Calculated properties

1. MgP$_2$Zn$_2$ (space group P$\bar{3}$m1): DFT (r2SCAN) α$_e$ 0.507, binding energy of the electron polaron 20 meV, polaron effective mass m*$_p$ (electron) 0.25 m0, Frohlich coupling strength for holes 0.847, binding energy E$_{pol}$ of a hole polaron 34 meV, polaron effective mass m$_p$* (holes) 0.92 m0